First-principles data

* ilmenite cadmium metastannate [R-3, no. 148], evaluated at temperature T = 600 K: DFT (r2SCAN) median phonon mean free path for heat conduction 32 nm, median heat-carrier speed 2.8 km s⁻¹, median relaxation time of heat-carrying phonons 9.3 ps
* rhombohedral ordered SnS0.2Se0.4Te0.4 [R3m, no. 160]: DFT (r2SCAN) wavenumber of the lowest-lying optical phonon at the Brillouin zone centre (negative if imaginary) 26.09 1/cm
* tetragonal Mg4Au [I4/m, no. 87]: DFT (r2SCAN) imaginary part of the interband dielectric function at 3 eV 4.1, imaginary part of the interband dielectric function at 5 eV 1.1
* monoclinic C2H10N2O12S4Zn3 [C2/c, no. 15]: r²SCAN+rVV10 theoretical bandgap energy 5.14 eV
* monoclinic Ag2NiRhF8 [P2/m, no. 10]: r²SCAN+U Fermi-level DOS projected onto Ag 4d orbitals (per eV per Ag atom) 0.56, Fermi-level DOS projected onto Ni 3d orbitals (per eV per Ni atom) 0.087, Fermi-level DOS projected onto Rh 4d orbitals (per eV per Rh atom) 0.31, Fermi-level DOS projected onto F 2p orbitals (per eV per F atom) 0.087
* orthorhombic ordered Ga0.75Al0.25P0.5Sb0.5 [Cmm2, no. 35]: rVV10+SOC wavenumber of the lowest-lying optical phonon at the Brillouin zone centre (negative if imaginary) 62.95 1/cm
* fluorite-type PtSn2 [Fm-3m], (110) surface, 11.4 Å film: vdW-DF3-opt1 (remark: doubtful: it includes the strain energy of another functional's geometry) surface energy per unit area 0.78 J/m^2
* orthorhombic Fr2S2 [Immm, no. 71]: r²SCAN+rVV10 hull distance 9 meV/atom, mass per unit volume 4.87 g/cm^3, energy of formation including the spin-orbit interaction -1.075 eV atom⁻¹